| formula | symmetry | case | method | remark | result | measured |
|---|---|---|---|---|---|---|
| LuThPt2 | Amm2 | - | DFT (r2SCAN) | - | E above hull 10 meV per atom; atomization energy per atom 6.76 eV/atom; density of states at the Fermi level 0.71 per eV per atom; bare electronic specific heat coefficient γ 6.68 mJ/(mol K²); volumetric mass density 14.59 g/cm3; spin-orbit-corrected formation energy per atom -1.345 eV/atom | - |
| Hf3CoB7 | Cmcm | - | DFT (r2SCAN) | - | E above hull 94 meV per atom; atomization energy per atom 6.94 eV/atom; density of states at the Fermi level 0.26 per eV per atom; bare electronic specific heat coefficient γ 6.8 mJ/(mol K²); volumetric mass density 10.51 g/cm3; spin-orbit-corrected formation energy per atom -0.833 eV/atom | - |
| Ga2 La2 Ru1 | C2/m | - | DFT (r2SCAN) | - | E above hull 56 meV per atom; atomization energy per atom 4.56 eV/atom; density of states at the Fermi level 0.45 per eV per atom; bare electronic specific heat coefficient γ 5.30 mJ/(mol K²); volumetric mass density 7.40 g/cm3 | - |
| HoFeO3 | Pnma | - | r2SCAN+U | - | S_vib(50 K) 7.0 J/(mol K); S_vib(100 K) 25.0 J/(mol K); S_vib(200 K) 66.0 J/(mol K); S_vib(298 K) 101.5 J/(mol K); S_vib(600 K) 178.0 J/(mol K); S_vib(1000 K) 239.0 J/(mol K) | - |
| Ag1 Li4 Np3 Se8 | R-3m | - | DFT (r2SCAN) | - | E above hull 24 meV per atom; atomization energy per atom 4.12 eV/atom; density of states at the Fermi level 0.23 per eV per atom; bare electronic specific heat coefficient γ 8.6 mJ/(mol K²); volumetric mass density 6.56 g/cm3; spin-orbit-corrected formation energy per atom -1.441 eV/atom | - |
| K3 Np2 S6 Zr1 | C2/m | - | r2SCAN+rVV10 | - | E above hull 23 meV per atom; atomization energy per atom 4.95 eV/atom; density of states at the Fermi level 0.30 per eV per atom; bare electronic specific heat coefficient γ 8.4 mJ/(mol K²); volumetric mass density 4.77 g/cm3; spin-orbit-corrected formation energy per atom -1.835 eV/atom | - |
| Bi1 Ni4 Sb2 Sn1 | Pmm2 | (1,1) superlattice | PBEsol+DMFT | - | Sommerfeld coefficient γ 12.360 mJ/(mol K²) | - |
| SrCuZn2 | R-3m | - | DFT (r2SCAN) | - | E above hull 13 meV per atom; atomization energy per atom 2.36 eV/atom; density of states at the Fermi level 0.49 per eV per atom; bare electronic specific heat coefficient γ 4.60 mJ/(mol K²); volumetric mass density 5.41 g/cm3 | - |
| Au1 Ni2 Pt2 Sc1 | Imm2 | - | PBEsol+DMFT | - | Sommerfeld coefficient γ 17.964 mJ/(mol K²) | - |
| B1 O3 Rh1 | R-3c | - | r2SCAN, quasi-harmonic to first order, at constant pressure, with the electrons' part, if any | - | r2SCAN-calculated heat capacity Cp at 300 K 74.5 J/(mol K) | - |
| Cr4 Ga1 Se4 Te4 | F-43m | - | PBEsol+DMFT | - | Sommerfeld coefficient γ 90.74 mJ/(mol K²) | - |
| MoFe2B4 | Immm | - | DFT (r2SCAN) | - | S_vib(50 K) 2.1 J/(mol K); S_vib(100 K) 16.8 J/(mol K); S_vib(200 K) 58.8 J/(mol K); S_vib(298 K) 100.8 J/(mol K); S_vib(600 K) 199.5 J/(mol K); S_vib(1000 K) 282.8 J/(mol K) | - |
| BaMg2PtIn | I4mm | - | DFT (r2SCAN) | - | E above hull 113 meV per atom; atomization energy per atom 3.27 eV/atom; density of states at the Fermi level 0.68 per eV per atom; bare electronic specific heat coefficient γ 8.00 mJ/(mol K²); volumetric mass density 6.28 g/cm3; spin-orbit-corrected formation energy per atom -0.546 eV/atom | - |
| Pd1 W1 | P4/nmm | - | PBEsol+DMFT | - | Sommerfeld coefficient γ 5.602 mJ/(mol K²) | - |
| Cr1 Pd1 V2 | P4/mmm | - | DFT (r2SCAN) | - | E above hull 76 meV per atom; atomization energy per atom 4.31 eV/atom; density of states at the Fermi level 0.93 per eV per atom; bare electronic specific heat coefficient γ 8.80 mJ/(mol K²); volumetric mass density 7.88 g/cm3 | - |
| ScRuCuIn | Pmmm | - | DFT (r2SCAN) | - | E above hull 67 meV per atom; atomization energy per atom 4.48 eV/atom; density of states at the Fermi level 0.53 per eV per atom; bare electronic specific heat coefficient γ 4.96 mJ/(mol K²); volumetric mass density 8.27 g/cm3 | - |
| Co2 Hf3 Ru1 | P-3m1 | - | PBEsol+DMFT | - | Sommerfeld coefficient γ 26.778 mJ/(mol K²) | - |
| Fe1 Ge4 La2 Ni1 | Amm2 | - | DFT (r2SCAN) | - | E above hull 34 meV per atom; atomization energy per atom 4.76 eV/atom; density of states at the Fermi level 0.39 per eV per atom; bare electronic specific heat coefficient γ 7.28 mJ/(mol K²); volumetric mass density 7.15 g/cm3 | - |
| Mg14NiMnO16 | P4/mmm | - | r2SCAN+U | - | S_vib(50 K) 6 J/(mol K); S_vib(100 K) 51 J/(mol K); S_vib(200 K) 250 J/(mol K); S_vib(298 K) 458 J/(mol K); S_vib(600 K) 934 J/(mol K); S_vib(1000 K) 1325 J/(mol K) | - |
| B2 Ba3 S6 | C2/c | - | r2SCAN+rVV10 | - | S_vib(50 K) 44 J/(mol K); S_vib(100 K) 123 J/(mol K); S_vib(200 K) 246 J/(mol K); S_vib(298 K) 333 J/(mol K); S_vib(600 K) 506 J/(mol K); S_vib(1000 K) 641 J/(mol K) | - |
| Mg1 Pd1 Yb1 | Pnma | - | DFT (r2SCAN) | - | E above hull 0.0 meV per atom; atomization energy per atom 3.29 eV/atom; density of states at the Fermi level 0.72 per eV per atom; bare electronic specific heat coefficient γ 5.07 mJ/(mol K²); volumetric mass density 7.82 g/cm3; spin-orbit-corrected formation energy per atom -0.684 eV/atom | - |
| thallium(I) oxide (Tl2O) | R-3m | - | r2SCAN+rVV10 | - | constant-volume heat capacity (Cv, 50 K) 40.5 J/(mol K); constant-volume heat capacity (Cv, 100 K) 57.6 J/(mol K); constant-volume heat capacity (Cv, 200 K) 69.0 J/(mol K); constant-volume heat capacity (Cv, 298 K) 72.0 J/(mol K); constant-volume heat capacity (Cv, 600 K) 74.1 J/(mol K); constant-volume heat capacity (Cv, 1000 K) 74.7 J/(mol K) | heat capacity 18.85 cal/(mol K) (298.15 K) |
| Nb2 Si1 | I4/mcm | - | PBEsol+DMFT | - | Sommerfeld coefficient γ 4.887 mJ/(mol K²) | - |
| Mn1 Zn1 Zr2 | P4/mmm | at 5 GPa | PBEsol+DMFT | - | Sommerfeld coefficient γ 10.516 mJ/(mol K²) | - |
| Fe4 V1 Zr1 | F-43m | - | DFT (r2SCAN) | - | E above hull 86 meV per atom; atomization energy per atom 4.91 eV/atom; density of states at the Fermi level 1.04 per eV per atom; bare electronic specific heat coefficient γ 14.70 mJ/(mol K²); volumetric mass density 7.30 g/cm3 | - |
| Ga4 Ir4 Sr3 | I-43m | - | DFT (r2SCAN) | - | constant-volume heat capacity (Cv, 50 K) 111 J/(mol K); constant-volume heat capacity (Cv, 100 K) 201 J/(mol K); constant-volume heat capacity (Cv, 200 K) 252 J/(mol K); constant-volume heat capacity (Cv, 298 K) 264 J/(mol K); constant-volume heat capacity (Cv, 600 K) 272 J/(mol K); constant-volume heat capacity (Cv, 1000 K) 274 J/(mol K) | - |
| Ga3 Pd1 Sr2 | P-6m2 | - | PBEsol+DMFT | - | Sommerfeld coefficient γ 8.670 mJ/(mol K²) | - |
| Co3 Sn4 | R-3m | (0001) surface, 8.8 Å thick layer | PBEsol+DMFT | - | Sommerfeld coefficient γ 19.397 mJ/(mol K²) | - |
| Cu1 Ge3 Pt4 Sr2 | P-4m2 | - | DFT (r2SCAN) | - | E above hull 9 meV per atom; atomization energy per atom 4.97 eV/atom; density of states at the Fermi level 0.48 per eV per atom; bare electronic specific heat coefficient γ 11.2 mJ/(mol K²); volumetric mass density 10.61 g/cm3; spin-orbit-corrected formation energy per atom -0.757 eV/atom | - |
| Al4 Co5 Cu1 | P4/mmm | - | PBEsol+DMFT | - | Sommerfeld coefficient γ 19.62 mJ/(mol K²) | - |
| W-N glass (36 at.% N, balance W) | - | - | DFT (r2SCAN) | a learned potential made the glass | vibrational entropy S_vib at 300 K 3.24 k_B per atom; zero-point energy 53.2 meV per atom | - |
| Fe2 V3 W1 | P4/mmm | - | DFT (r2SCAN) | - | E above hull 62 meV per atom; atomization energy per atom 5.26 eV/atom; density of states at the Fermi level 0.71 per eV per atom; bare electronic specific heat coefficient γ 10.08 mJ/(mol K²); volumetric mass density 9.30 g/cm3; spin-orbit-corrected formation energy per atom -0.038 eV/atom | - |